{"formula": "F2Hf2NbO8V", "sg": "Cm", "xc": "DFT (r2SCAN)", "shortest bond length from Hf to its first coordination sphere [angstrom]": 1.960, "d_max from Hf to its first coordination shell [angstrom]": 2.154}